First-principles data

Within r2SCAN+rVV10, Ca3Th3Sb2Se6 (R3) is found to have a unit cell volume (hexagonal axes, 42 atoms) of 1112 Å³. Within r2SCAN+rVV10, the rubidium magnesium cadmium chloride Rb₂MgCdCl₆ (No. 166) is found to have a unit cell volume (hexagonal axes) of 1600 Å³ and a number of atoms in the cell of 60. Rb2K3AgO2Te (Pmm2) was studied in r2SCAN+D4, where its unit cell volume (Z = 1) equals 281.8 Å³. the Rh-Sn compound RhSn₂ (No. 140) was studied in MACE-MPA-0 (machine-learned potential), where its unit cell volume (12 atoms) equals 241.6 Å³. the barium tantalum oxide BaTaO₃ (No. 221) was studied in rMS-RPBEl, where its unit cell volume equals 69.63 Å³ and its number of formula units Z equals 1. the W-Co-Al compound WCoAl₅ (No. 123) was studied in DFT-PBEsol, where its unit cell volume (7 atoms) equals 103.1 Å³ and its volume per atom equals 14.72 Å³. iseite (Mn₂Mo₃O₈) was studied in vdW-DF3-opt2, where its unit cell volume (Z = 2) equals 293.8 Å³. the thallium silver iodide Tl₃AgI₄ (No. 59) was studied in r2SCAN+rVV10, where its unit cell volume (Z = 2) equals 586.2 Å³ and its volume per atom equals 36.64 Å³. the Pt-Ni-Cu compound Pt₂NiCu₉ (No. 123) was studied in EAM (force field), where its unit cell volume (12 atoms) equals 140.3 Å³ and its volume per atom equals 11.69 Å³. Within DFT-r2SCAN, AlGa₅N₄P₂ (No. 146) is found to have a unit cell volume (hexagonal axes) of 501.0 Å³, a number of formula units Z of 3 and a volume per atom of 13.92 Å³. Within DFT-r2SCAN, the Ti-Fe-Tl compound Ti₅Fe₄Tl₂ (No. 65) is found to have a unit cell volume of 352.9 Å³, a number of atoms in the cell of 22 and a volume per atom of 16.04 Å³. the Hf-Mn-Fe compound Hf₂Mn₃Fe (No. 166) was studied in DFT-PBEsol, where its unit cell volume (hexagonal axes, 18 atoms) equals 243.1 Å³.